Calculations on La3Co2O9 (space group Cc) with r²SCAN+U shifted to the HSE06 gap yield a refractive index extrapolated to infinite wavelength of 2.71, an optical permittivity ε_opt of 7.37, a real refractive index (589 nm) of 3.28, a birefringence in the long-wavelength limit of 0.085, a birefringence value (Δn) at λ = 589 nm of 0.479 and a lowest photon energy with direct absorption coefficient α_dir ≥ 1 μm⁻¹ of 1.91 eV. With r²SCAN shifted to the HSE06 gap + SOC, we obtain for BiWO4F (space group C2/m) a refractive index extrapolated to infinite wavelength of 1.92, an optical permittivity ε_opt of 3.68, a real refractive index (589 nm) of 1.97, a birefringence in the long-wavelength limit of 0.017, a birefringence value (Δn) at λ = 589 nm of 0.023 and an Abbe number of 27. Calculations on SrPb(CN2)Cl2 (space group Cm) with r²SCAN shifted to the HSE06 gap yield a refractive index extrapolated to infinite wavelength of 1.98, an optical permittivity ε_opt of 3.93, a real refractive index (589 nm) of 2.04, a birefringence in the long-wavelength limit of 0.321, a birefringence value (Δn) at λ = 589 nm of 0.364 and an Abbe number of 22. With r²SCAN shifted to the HSE06 gap + SOC, we obtain for bismuth orthoborate (space group R-3c) a refractive index extrapolated to infinite wavelength of 2.17, an optical permittivity ε_opt of 4.72, a real refractive index (589 nm) of 2.27, a birefringence in the long-wavelength limit of 0.057, a birefringence value (Δn) at λ = 589 nm of 0.061 and an Abbe number of 14. With r²SCAN shifted to the HSE06 gap, we obtain for Na2OsCdH6 (space group P-3m1) a refractive index extrapolated to infinite wavelength of 1.92, an optical permittivity ε_opt of 3.71, a real refractive index (589 nm) of 1.98, a birefringence in the long-wavelength limit of 0.317, a birefringence value (Δn) at λ = 589 nm of 0.368 and an Abbe number of 21. Calculations on ordered Ge0.5Si0.5 (space group P-3m1) with r²SCAN shifted to the HSE06 gap yield a refractive index extrapolated to infinite wavelength of 3.52, an optical permittivity ε_opt of 12.4, a real refractive index (589 nm) of 4.03, a birefringence in the long-wavelength limit of 0.103, a birefringence value (Δn) at λ = 589 nm of 0.296 and a lowest photon energy with direct absorption coefficient α_dir ≥ 1 μm⁻¹ of 1.24 eV. With r²SCAN shifted to the HSE06 gap + SOC, we obtain for Bi2TeO6 (space group P2_1/c) a refractive index extrapolated to infinite wavelength of 2.06, an optical permittivity ε_opt of 4.26, a real refractive index (589 nm) of 2.13, a birefringence in the long-wavelength limit of 0.075, a birefringence value (Δn) at λ = 589 nm of 0.086 and an Abbe number of 24. Calculations on LiAg2IrF8 (space group P2/m) with r²SCAN+rVV10 shifted to the HSE06 gap yield a refractive index extrapolated to infinite wavelength of 2.94, an optical permittivity ε_opt of 8.66, a real refractive index (589 nm) of 0.98, a birefringence in the long-wavelength limit of 1.520, a birefringence value (Δn) at λ = 589 nm of 0.634 and a lowest photon energy with direct absorption coefficient α_dir ≥ 1 μm⁻¹ of 0.67 eV. With r²SCAN+U shifted to the HSE06 gap, we obtain for Mn2P3O10 (space group P2_1/m) a refractive index extrapolated to infinite wavelength of 3.41, an optical permittivity ε_opt of 11.6, a real refractive index (589 nm) of 1.66, a birefringence in the long-wavelength limit of 3.269, a birefringence value (Δn) at λ = 589 nm of 0.749 and a lowest photon energy with direct absorption coefficient α_dir ≥ 1 μm⁻¹ of 0.55 eV. Calculations on BiNiSbO6 (space group P4_2nm) with r²SCAN+U shifted to the HSE06 gap yield a refractive index extrapolated to infinite wavelength of 2.26, an optical permittivity ε_opt of 5.11, a real refractive index (589 nm) of 2.50, a birefringence in the long-wavelength limit of 0.081, a birefringence value (Δn) at λ = 589 nm of 0.036 and a lowest photon energy with direct absorption coefficient α_dir ≥ 1 μm⁻¹ of 1.99 eV. With r²SCAN+rVV10 shifted to the HSE06 gap, we obtain for RbSrTmBr6 (space group P-31c) a refractive index extrapolated to infinite wavelength of 1.71, an optical permittivity ε_opt of 2.92, a real refractive index (589 nm) of 1.74, a birefringence in the long-wavelength limit of 0.012, a birefringence value (Δn) at λ = 589 nm of 0.013 and an Abbe number of 33. Calculations on Cs4Hg3F10 (space group I4/mmm) with r²SCAN shifted to the HSE06 gap yield a refractive index extrapolated to infinite wavelength of 1.64, an optical permittivity ε_opt of 2.69, a real refractive index (589 nm) of 1.66, a birefringence in the long-wavelength limit of 0.002, a birefringence value (Δn) at λ = 589 nm of 0.001 and an Abbe number of 36. Calculations on Ca10(AsO4)6(CO3) (space group P1) with r²SCAN shifted to the HSE06 gap yield a refractive index extrapolated to infinite wavelength of 1.72, an optical permittivity ε_opt of 2.96, a real refractive index (589 nm) of 1.74, a birefringence in the long-wavelength limit of 0.013, a birefringence value (Δn) at λ = 589 nm of 0.014 and an Abbe number of 57. With r²SCAN+rVV10 shifted to the HSE06 gap, we obtain for Mg3GeTe4 (space group I-42m) a refractive index extrapolated to infinite wavelength of 2.59, an optical permittivity ε_opt of 6.73, a real refractive index (589 nm) of 3.15, a birefringence in the long-wavelength limit of 0.044, a birefringence value (Δn) at λ = 589 nm of 0.221 and a lowest photon energy with direct absorption coefficient α_dir ≥ 1 μm⁻¹ of 2.22 eV. Calculations on LiSi2As3 (space group Cc) with r²SCAN shifted to the HSE06 gap yield a refractive index extrapolated to infinite wavelength of 3.17, an optical permittivity ε_opt of 10.1, a real refractive index (589 nm) of 3.71, a birefringence in the long-wavelength limit of 0.114, a birefringence value (Δn) at λ = 589 nm of 0.209 and a lowest photon energy with direct absorption coefficient α_dir ≥ 1 μm⁻¹ of 1.60 eV. With r²SCAN+rVV10 shifted to the HSE06 gap, we obtain for KLiPaS3 (space group P2_1/m) a refractive index extrapolated to infinite wavelength of 2.09, an optical permittivity ε_opt of 4.38, a real refractive index (589 nm) of 2.30, a birefringence in the long-wavelength limit of 0.182, a birefringence value (Δn) at λ = 589 nm of 0.383 and a lowest photon energy with direct absorption coefficient α_dir ≥ 1 μm⁻¹ of 2.15 eV. Calculations on Tl2Ca3F8 (space group C2/m) with r²SCAN+rVV10 shifted to the HSE06 gap yield a refractive index extrapolated to infinite wavelength of 1.57, an optical permittivity ε_opt of 2.47, a real refractive index (589 nm) of 1.59, a birefringence in the long-wavelength limit of 0.019, a birefringence value (Δn) at λ = 589 nm of 0.021 and an Abbe number of 39. With r²SCAN+rVV10 shifted to the HSE06 gap, we obtain for C16H12Br2CuN4 (space group P-1) a refractive index extrapolated to infinite wavelength of 1.89, an optical permittivity ε_opt of 3.57, a real refractive index (589 nm) of 1.96, a birefringence in the long-wavelength limit of 0.443, a birefringence value (Δn) at λ = 589 nm of 0.497 and an Abbe number of 14. Calculations on BaMnF6 (space group Fm-3m) with r²SCAN+U shifted to the HSE06 gap yield a refractive index extrapolated to infinite wavelength of 1.45, an optical permittivity ε_opt of 2.09, a real refractive index (589 nm) of 1.46, an Abbe number of 40, a lowest photon energy with direct absorption coefficient α_dir ≥ 1 μm⁻¹ of 6.19 eV and a calculated onset energy in excess of the band gap Eg of 0.38 eV. With r²SCAN+U shifted to the HSE06 gap, we obtain for CaFeF4 (space group C2/c) a refractive index extrapolated to infinite wavelength of 1.51, an optical permittivity ε_opt of 2.27, a real refractive index (589 nm) of 1.52, a birefringence in the long-wavelength limit of 0.015, a birefringence value (Δn) at λ = 589 nm of 0.016 and an Abbe number of 76. With r²SCAN+rVV10 shifted to the HSE06 gap, we obtain for MoSAt (space group F-43m) a refractive index extrapolated to infinite wavelength of 3.17, an optical permittivity ε_opt of 10.1, a real refractive index (589 nm) of 3.80, a lowest photon energy with direct absorption coefficient α_dir ≥ 1 μm⁻¹ of 1.89 eV, a calculated onset energy in excess of the band gap Eg of 0.66 eV and a lowest photon energy with direct absorption coefficient α_dir ≥ 10 μm⁻¹ of 2.45 eV. Calculations on C6H10EuN3O11P2 (space group C2/c) with r²SCAN+rVV10 shifted to the HSE06 gap yield a refractive index extrapolated to infinite wavelength of 1.62, an optical permittivity ε_opt of 2.62, a real refractive index (589 nm) of 1.64, a birefringence in the long-wavelength limit of 0.090, a birefringence value (Δn) at λ = 589 nm of 0.089 and an Abbe number of 21. With r²SCAN+U shifted to the HSE06 gap, we obtain for K2CeMnO4 (space group P2/m) a refractive index extrapolated to infinite wavelength of 1.91, an optical permittivity ε_opt of 3.64, a real refractive index (589 nm) of 1.96, a birefringence in the long-wavelength limit of 0.183, a birefringence value (Δn) at λ = 589 nm of 0.223 and an Abbe number of 18. Calculations on AgBi3O2(PO4)2 (space group P1) with r²SCAN shifted to the HSE06 gap yield a refractive index extrapolated to infinite wavelength of 2.02, an optical permittivity ε_opt of 4.08, a real refractive index (589 nm) of 2.07, a birefringence in the long-wavelength limit of 0.062, a birefringence value (Δn) at λ = 589 nm of 0.075 and an Abbe number of 28. Calculations on K2Pt(CN)4Cl2 (space group P2_1/c) with r²SCAN shifted to the HSE06 gap yield a refractive index extrapolated to infinite wavelength of 1.72, an optical permittivity ε_opt of 2.97, a real refractive index (589 nm) of 1.76, a birefringence in the long-wavelength limit of 0.066, a birefringence value (Δn) at λ = 589 nm of 0.090 and an Abbe number of 29. Calculations on RbLaO2 (space group P63/mmc) with r²SCAN shifted to the HSE06 gap yield a refractive index extrapolated to infinite wavelength of 1.86, an optical permittivity ε_opt of 3.44, a real refractive index (589 nm) of 1.89, a birefringence in the long-wavelength limit of 0.079, a birefringence value (Δn) at λ = 589 nm of 0.086 and an Abbe number of 36. With r²SCAN+rVV10 shifted to the HSE06 gap, we obtain for Tl3SmAc2Se6 (space group C2/m) a refractive index extrapolated to infinite wavelength of 2.65, an optical permittivity ε_opt of 7.01, a real refractive index (589 nm) of 2.90, a birefringence in the long-wavelength limit of 0.016, a birefringence value (Δn) at λ = 589 nm of 0.028 and a lowest photon energy with direct absorption coefficient α_dir ≥ 1 μm⁻¹ of 2.83 eV. With r²SCAN shifted to the HSE06 gap, we obtain for LiSrN (space group P4_2/mmc) a refractive index extrapolated to infinite wavelength of 2.34, an optical permittivity ε_opt of 5.47, a real refractive index (589 nm) of 2.72, a birefringence in the long-wavelength limit of 0.167, a birefringence value (Δn) at λ = 589 nm of 0.465 and a lowest photon energy with direct absorption coefficient α_dir ≥ 1 μm⁻¹ of 2.01 eV. Calculations on Cs3AcTa2O8 (space group P-3m1) with r²SCAN shifted to the HSE06 gap yield a refractive index extrapolated to infinite wavelength of 1.76, an optical permittivity ε_opt of 3.10, a real refractive index (589 nm) of 1.78, a birefringence in the long-wavelength limit of 0.036, a birefringence value (Δn) at λ = 589 nm of 0.038 and an Abbe number of 45. Calculations on Ac2NBr3 (space group Ibam) with r²SCAN+rVV10 shifted to the HSE06 gap yield a refractive index extrapolated to infinite wavelength of 2.07, an optical permittivity ε_opt of 4.28, a real refractive index (589 nm) of 2.13, a birefringence in the long-wavelength limit of 0.032, a birefringence value (Δn) at λ = 589 nm of 0.036 and an Abbe number of 26. Calculations on strontium hydride iodide (space group P4/nmm) with r²SCAN+rVV10 shifted to the HSE06 gap yield a refractive index extrapolated to infinite wavelength of 2.02, an optical permittivity ε_opt of 4.08, a real refractive index (589 nm) of 2.08, a birefringence in the long-wavelength limit of 0.002, a birefringence value (Δn) at λ = 589 nm of 0.012 and an Abbe number of 23. With r²SCAN+rVV10 shifted to the HSE06 gap, we obtain for C12H16S2 (space group Pc) a refractive index extrapolated to infinite wavelength of 1.77, an optical permittivity ε_opt of 3.14, a real refractive index (589 nm) of 1.81, a birefringence in the long-wavelength limit of 0.262, a birefringence value (Δn) at λ = 589 nm of 0.291 and an Abbe number of 33.